Formula & Space group & Case & Functional & Work function [eV] \\
\hline
LiTi3S6 & P-3m1 & (0001) surface, ending in S over Ti and S & r²SCAN+rVV10 & 5.53 \\
SrPd4P2 & P42/mnm & (201) surface & DFT (r2SCAN) & 3.88 \\
(0001)-oriented Ta6C3N surface & No. 146 & outermost layer C, subsurface 3 Ta, C and C & DFT (r2SCAN) & 4.99 \\
(001)-oriented Ba3LaB24 surface & No. 123 & outermost layer half a layer of Ba, subsurface B, 4 B, B, Ba, B, 4 B, B and Ba & DFT (r2SCAN) & 2.41 \\
SrCaGe2 & Pmc21 & (010) surface, ending in SrGe over CaGe & DFT (r2SCAN) & 2.82 \\
(801)-oriented Pt4Zn3Ga surface & No. 47 & - & r²SCAN+rVV10 & 5.05 \\
(11-21)-oriented LaPdTl surface & No. 189 & outermost layer PdTl, subsurface La & DFT (r2SCAN) & 3.62 \\
(102)-oriented Hf2Zr2CuAu surface & No. 123 & - & DFT (r2SCAN) & 3.92 \\
La2OS & R-3m & (10-17) surface & DFT (r2SCAN) & 2.04 \\
(0001)-oriented W3MoTe2Se4S2 surface & No. 156 & outermost layer Se, subsurface Mo, Se and Te & r²SCAN+rVV10 & 4.69 \\
In2PSb & Amm2 & (110) surface, 6.4 Å film & DFT (PBEsol) & 4.30 \\
(113)-oriented ZrRh4Ir surface & No. 123 & - & DFT (r2SCAN) & 4.72 \\